First-principles data

formula; space group; theory; remark; formation energy per atom [eV/atom]
As1 Cu1 La2 S5; Ima2; PBEsol; -; -1.4
AcAuSn; F-43m; r2SCAN; -; -0.9
F6 In1 Na1 Tl2; Fm-3m; r2SCAN; -; -2.5
Ce3 Pr1; Pm-3m; r2SCAN; -; 0.1
Au3 Sr1; R-3m; r²SCAN+SOC; doubtful: it includes the strain energy of another functional's geometry; -0.6
In2Ta3S6; P321; r2SCAN; -; -1.1
Al2 Ca1 Li4; I4/mmm; r2SCAN; -; -0.1
Ge3Si3N8; Cc; HSE06; -; -0.6